* β-GaS (P63/mmc): r²SCAN+D3(BJ) unit cell volume (8 atoms) 172.0 Å³
* ZrCl2 (R-3): r²SCAN+D4 unit cell volume (hexagonal axes) 1293 Å³, number of atoms in the cell 54, volume per atom 23.95 Å³
* tetragonal WZn2Ga (P4/mmm): LDA cell volume (Z = 1) 55.18 Å³
* cubic CdIn7 (Fm-3m): r2SCAN unit cell volume 824.6 Å³, number of atoms in the cell 32, volume per atom 25.77 Å³
* rhombohedral KSnP (R3m): r2SCAN volume of the conventional unit cell (hexagonal axes) 266.8 Å³, number of atoms in the cell 9
* SiO2 (P6322): optB86b-vdW volume of the conventional unit cell (12 atoms) 187.0 Å³
* trigonal FeCo4Ni (P3m1): PBEsol unit-cell volume (6 atoms) 62.87 Å³
* orthorhombic Ca2Cu (Pnma): PBE+D3(BJ) unit cell volume (Z = 4) 356.5 Å³
* monoclinic AuPS2 (Pm): r²SCAN+D3(BJ) unit cell volume 87.19 Å³, number of atoms in the cell 4
* TaVWSi6 (Fmm2): PBEsol unit cell volume (36 atoms) 484.8 Å³
* orthorhombic Nb2CoSi2 (Immm): r2SCAN conventional cell volume (Z = 2) 140.4 Å³, volume per atom 14.04 Å³
* La3HfBi5 (P63/mcm): r2SCAN volume of the unit cell (18 atoms) 552.8 Å³
* orthorhombic BaSrMg (Imma): LAK unit cell volume 584.4 Å³, number of atoms in the cell 12, volume per atom 48.70 Å³
* orthorhombic ZrV2C (Cmcm): PET-OMat-S (machine-learned potential) unit cell volume (Z = 4) 207.0 Å³, volume per atom 12.94 Å³
* V3Rh2Pt (P4/mmm): rSCAN unit cell volume 81.74 Å³, number of formula units Z 1
* orthorhombic CuAu (Imma): r2SCAN cell volume (40 atoms) 582.0 Å³
* cubic VMnCo2 (Fm-3m): r2SCAN cell volume 189.9 Å³, number of formula units Z 4, volume per atom 11.87 Å³
* trigonal SnGe2Se2Te (P3m1): PBE unit cell volume 159.5 Å³, number of formula units Z 1
* T′-La4Ni3O8: r2SCAN conventional cell volume 409.2 Å³, number of formula units Z 2
* monoclinic Sr2YInAg2Se6 (Cm): PBEsol cell volume V (24 atoms) 595.1 Å³
* cubic K3GaF6 (Fm-3m): r²SCAN+rVV10 cell volume V 645.2 Å³, number of formula units Z 4, volume per atom 16.13 Å³
* monoclinic RaBaPb (Pm): r²SCAN+rVV10 unit-cell volume 554.3 Å³, number of atoms in the cell 12
* trigonal Ba3Fe3TaSi2O14 (P321): r²SCAN+U cell volume 334.7 Å³, number of formula units Z 1
* orthorhombic CsSb(SO4)2 (P212121): r2SCAN unit cell volume (48 atoms) 765.6 Å³, volume per atom 15.95 Å³
* orthorhombic HfGeO4 (Pnc2): PBE unit cell volume (12 atoms) 130.6 Å³, volume per atom 10.88 Å³
* L10-ordered MnGa: r2SCAN unit cell volume (Z = 1) 27.30 Å³
* Ca2TaPt4Si3 (P-4m2): r2SCAN cell volume (Z = 1) 180.1 Å³, volume per atom 18.01 Å³
* orthorhombic V3C (Pnma): GFN1-xTB (tight binding) (remark: doubtful: it relaxed to a cell whose proportions differ from the given one's by over 8%) unit cell volume (Z = 4) 185.4 Å³
* rhombohedral Sr3Al2O6 (R-3c): MS1 conventional cell volume (hexagonal axes, 66 atoms) 1030 Å³, volume per atom 15.61 Å³
* SnSe2 (Ibam): PBE+D3(BJ) unit cell volume 377.9 Å³, number of atoms in the cell 12
* rhombohedral TlBaSeBr (R-3m): r²SCAN+rVV10 volume of the conventional unit cell (hexagonal axes) 881.3 Å³, number of atoms in the cell 24
* hexagonal Li2S (P63/mmc): SevenNet-l3i5 (machine-learned potential) unit cell volume 85.92 Å³, number of formula units Z 2, volume per atom 14.32 Å³